Calculated properties

compound, symmetry, case, theory, result
SnHf2S4Se2, "Cm, monoclinic", "neutral selenium self-interstitial (Se_i), 27-atom supercell", M06-HF, calculated widest gap near the Fermi level 5.592 eV; calculated gap between filled and empty levels 5.592 eV
VCu3S3Te, "R3m, rhombohedral", -, PBEsol, volume 20 Å³/atom